Li2SrOsO6 (Fm-3m) by vdW-DF3-opt2 → unit cell volume (Z = 4) 603.3 Å³
CoAu2Ni3Si6 (P4mm) by MACE-MPA-0 (machine-learned potential) (remark: doubtful: it relaxed to a cell whose proportions differ from the given one's by over 8%) → unit cell volume (12 atoms) 156.4 Å³
Heusler Co2FeSn by OFR2 → unit cell volume (Z = 4) 208.3 Å³
Au2HgGeS4 (I-42m) by vdW-DF → unit cell volume 401.3 Å³, number of atoms in the cell 16, volume per atom 25.08 Å³
Zr6ZnAg (Pm-3) by MACE-MPA-0 (machine-learned potential) → unit cell volume 164.7 Å³, number of formula units Z 1, volume per atom 20.59 Å³
La3Ni (Cmcm) by r²SCAN → unit cell volume 485.4 Å³, number of atoms in the cell 16, volume per atom 30.34 Å³
Ca2SeTe (R-3m) by LDA → unit cell volume (hexagonal axes) 327.8 Å³, number of formula units Z 3, volume per atom 27.32 Å³
orthorhombic CaHfO3 by r²SCAN → unit cell volume 253.4 Å³, number of atoms in the cell 20